Calculated properties

KH3Cl4 (R-3c) was studied in DFT-r2SCAN, where its B/G ratio equals 2.07, its longitudinal wave speed c_L equals 3.33 km/s, its shear sound velocity equals 1.80 km/s, its mean sound velocity v_m equals 2.01 km/s, its Debye temperature (Θ_D) equals 216 K and its minimum lattice thermal conductivity equals 0.50 W/m-K. Ca2BiO4 (Pbam) was studied in DFT-r2SCAN (remark: metallic, and in good metals electrons carry most of the heat), where its B/G ratio equals 2.02, its longitudinal wave speed c_L equals 5.63 km/s, its shear sound velocity equals 3.07 km/s, its mean sound velocity v_m equals 3.43 km/s, its Debye temperature (Θ_D) equals 420 K and its minimum lattice thermal conductivity equals 1.1 W/m-K. Within DFT-r2SCAN, Ta2Mo9 (C2/m) (remark: metallic, and in good metals electrons carry most of the heat) is found to have a B/G ratio of 2.19, a longitudinal wave speed c_L of 6.04 km/s, a shear sound velocity of 3.21 km/s, a mean sound velocity v_m of 3.59 km/s, a Debye temperature (Θ_D) of 424 K and a minimum lattice thermal conductivity of 1.1 W/m-K. Within r2SCAN+rVV10, ordered SnSe1.5S0.5 (P-1) is found to have a B/G ratio of 1.65, a longitudinal wave speed c_L of 3.24 km/s, a shear sound velocity of 1.88 km/s, a mean sound velocity v_m of 2.08 km/s, a Debye temperature (Θ_D) of 209 K and a minimum lattice thermal conductivity of 0.44 W/m-K. HfCu3 (Pmmn) was studied in DFT-r2SCAN (remark: metallic, and in good metals electrons carry most of the heat), where its B/G ratio equals 3.46, its longitudinal wave speed c_L equals 4.40 km/s, its shear sound velocity equals 2.01 km/s, its mean sound velocity v_m equals 2.27 km/s, its Debye temperature (Θ_D) equals 281 K and its minimum lattice thermal conductivity equals 0.81 W/m-K. Within DFT-r2SCAN, ScRu2Ga (P4/mmm) (remark: metallic, and in good metals electrons carry most of the heat) is found to have a B/G ratio of 2.25, a longitudinal wave speed c_L of 5.68 km/s, a shear sound velocity of 3.00 km/s, a mean sound velocity v_m of 3.35 km/s, a Debye temperature (Θ_D) of 405 K and a minimum lattice thermal conductivity of 1.1 W/m-K. Mn3GeS7 (P1) was studied in r2SCAN+rVV10, where its B/G ratio equals 1.69, its longitudinal wave speed c_L equals 4.01 km/s, its shear sound velocity equals 2.31 km/s, its mean sound velocity v_m equals 2.56 km/s, its Debye temperature (Θ_D) equals 278 K and its minimum lattice thermal conductivity equals 0.64 W/m-K. Within DFT-r2SCAN, SrSnO3 (P21/m) is found to have a B/G ratio of 1.80, a longitudinal wave speed c_L of 4.70 km/s, a shear sound velocity of 2.66 km/s, a mean sound velocity v_m of 2.96 km/s, a Debye temperature (Θ_D) of 344 K and a minimum lattice thermal conductivity of 0.85 W/m-K. HfTiTe4 (P2/m) was studied in r2SCAN+rVV10 (remark: metallic, and in good metals electrons carry most of the heat), where its B/G ratio equals 1.41, its longitudinal wave speed c_L equals 2.82 km/s, its shear sound velocity equals 1.70 km/s, its mean sound velocity v_m equals 1.88 km/s, its Debye temperature (Θ_D) equals 182 K and its minimum lattice thermal conductivity equals 0.37 W/m-K. Within DFT-r2SCAN, quaternary Heusler MnCoRhSn (F-43m) (remark: metallic, and in good metals electrons carry most of the heat) is found to have a B/G ratio of 2.22, a longitudinal wave speed c_L of 5.28 km/s, a shear sound velocity of 2.80 km/s, a mean sound velocity v_m of 3.13 km/s, a Debye temperature (Θ_D) of 383 K and a minimum lattice thermal conductivity of 1.0 W/m-K. Within DFT-r2SCAN, BaMg2Al (Cmcm) (remark: metallic, and in good metals electrons carry most of the heat) is found to have a B/G ratio of 1.47, a longitudinal wave speed c_L of 4.28 km/s, a shear sound velocity of 2.55 km/s, a mean sound velocity v_m of 2.83 km/s, a Debye temperature (Θ_D) of 269 K and a minimum lattice thermal conductivity of 0.53 W/m-K. Within DFT-r2SCAN, BaIrAsF (P4/nmm) (remark: metallic, and in good metals electrons carry most of the heat) is found to have a B/G ratio of 1.82, a longitudinal wave speed c_L of 4.17 km/s, a shear sound velocity of 2.35 km/s, a mean sound velocity v_m of 2.61 km/s, a Debye temperature (Θ_D) of 285 K and a minimum lattice thermal conductivity of 0.66 W/m-K. C12H10Ho2O16 (P-1) was studied in r2SCAN+rVV10, where its B/G ratio equals 2.11, its longitudinal wave speed c_L equals 5.08 km/s, its shear sound velocity equals 2.74 km/s, its mean sound velocity v_m equals 3.05 km/s, its Debye temperature (Θ_D) equals 426 K and its minimum lattice thermal conductivity equals 1.3 W/m-K. Sc8C3OS4 (R-3m) was studied in DFT-r2SCAN (remark: metallic, and in good metals electrons carry most of the heat), where its B/G ratio equals 1.36, its longitudinal wave speed c_L equals 8.39 km/s, its shear sound velocity equals 5.11 km/s, its mean sound velocity v_m equals 5.65 km/s, its Debye temperature (Θ_D) equals 683 K and its minimum lattice thermal conductivity equals 1.7 W/m-K. BaIr(PO4)2 (C2/m) was studied in DFT-r2SCAN, where its B/G ratio equals 1.93, its longitudinal wave speed c_L equals 4.88 km/s, its shear sound velocity equals 2.70 km/s, its mean sound velocity v_m equals 3.01 km/s, its Debye temperature (Θ_D) equals 375 K and its minimum lattice thermal conductivity equals 1.0 W/m-K. Li3NbO4 (P2/c) was studied in DFT-r2SCAN, where its B/G ratio equals 1.69, its longitudinal wave speed c_L equals 6.70 km/s, its shear sound velocity equals 3.85 km/s, its mean sound velocity v_m equals 4.28 km/s, its Debye temperature (Θ_D) equals 606 K and its minimum lattice thermal conductivity equals 1.8 W/m-K.